{"compound": "La2Sc2Ga2O", "space_group": "I4/mmm", "method": "r2SCAN", "unscreened Drude plasma energy [eV]": 1.59, "smallest principal Drude plasma energy ħω_p [eV]": 1.53, "position of the lowest plasmon resonance [eV]": 12.63, "percentage of solar radiation absorbed by an opaque slab [%]": 49, "daylight transmittance of a 10 nm film [%]": 32, "width of the hyperbolic frequency range [eV]": 0.00}
{"compound": "Ga1 Pd1 Sn1", "space_group": "No. 62", "method": "r2SCAN", "reflectance at a wavelength of 450 nm [%]": 62, "reflectance at a wavelength of 550 nm [%]": 62, "reflectance at a wavelength of 633 nm [%]": 64, "reflectance at a wavelength of 650 nm [%]": 64}
{"compound": "orthorhombic SiSe2 (110)/orthorhombic Bi2TeO6 (111) interface", "method": "r²SCAN+rVV10", "separation work [J/m²]": 0.253, "shortest film–substrate distance [Å]": 2.95, "interface dipole barrier [eV]": -0.199}
{"compound": "Ag2 Ga1 Zn2", "space_group": "No. 127", "method": "r2SCAN", "cell volume per atom [Å³ per atom]": 17.0}
{"compound": "Rb2NaYbF6", "space_group": "R-3", "method": "r2SCAN", "magnetization M [Bohr magnetons per atom]": 0.00}
{"compound": "Sc1 Sr3 Te8 Y3", "space_group": "No. 166", "method": "r²SCAN+rVV10", "resistivity–mean free path product along the worst axis [×10⁻¹⁶ Ω m²]": 41.6}
{"compound": "hexagonal lanthana", "system": "O vacancy (V_O)", "method": "the study of a defect in DD-RSH-CAM (on r²SCAN's structures)", "anion vacancy donor level below the conduction band minimum (DD-RSH-CAM) [eV]": 1.21, "DD-RSH-CAM depth of the defect's deepest level from the nearer band edge [eV]": 1.83}
{"compound": "C1 N1 Zr2", "space_group": "No. 123", "method": "r2SCAN", "electron-phonon resistivity at 300 K [μΩ cm]": 14.0}
{"compound": "Ag2Al5", "space_group": "R-3m", "method": "r2SCAN", "wavelength at the reflectance minimum [nm]": 530, "reflectivity at the dip wavelength [%]": 78}
{"compound": "AgCuCdGeS4", "space_group": "Pmn21", "system": "random alloy", "method": "r2SCAN", "average nearest-neighbor distance d(Ag–S) [Å]": 2.52, "average nearest-neighbor distance d(Cu–S) [Å]": 2.32}
{"compound": "Ag with W in solid solution (750 K)", "method": "r2SCAN", "GB segregation free energy [eV]": -0.023, "GB segregation energy at the energetically preferred site [eV]": -0.082, "solute-induced volume change ΔV per solute atom [Å³]": -0.340}
{"compound": "Al1 As2 Ga2 P1", "space_group": "No. 119", "system": "at 2 GPa", "method": "r2SCAN", "cell parameter a [Å]": 3.928, "cell length c [Å]": 16.65, "density [g/cc]": 4.490, "avg. NN distance r_NN [Å]": 2.394, "d_min(Al–first shell) [Å]": 2.422, "longest Al–neighbour distance in the first coordination sphere [Å]": 2.422}
{"compound": "Cl1 F2 Na1", "space_group": "No. 194", "method": "r2SCAN", "energy above the ground-state hull [meV atom⁻¹]": 9, "crystal binding energy relative to isolated atoms [eV per atom]": 2.77, "density [g/cc]": 2.39}
{"compound": "B2 FeCo", "space_group": "No. 221", "method": "r2SCAN", "PDOS(E_F) of iron 3d orbitals per eV per atom of Fe": 0.32, "PDOS(E_F) of cobalt 3d orbitals per eV per atom of Co": 0.13}
{"compound": "Ga2 Se2 Te1", "space_group": "No. 109", "method": "r2SCAN", "calculated energy band gap [eV]": 2.10}
{"compound": "O11 Ta2 W2", "space_group": "No. 166", "system": "free carriers (electrons)", "method": "HSE06 + SOC", "peak τ-scaled power factor σS²/τ at room temperature [×10¹⁰ W/(m K² s)]": 3.8, "peak τ-scaled power factor σS²/τ at 600 K [×10¹⁰ W/(m K² s)]": 14, "peak τ-scaled power factor σS²/τ at 900 K [×10¹⁰ W/(m K² s)]": 28}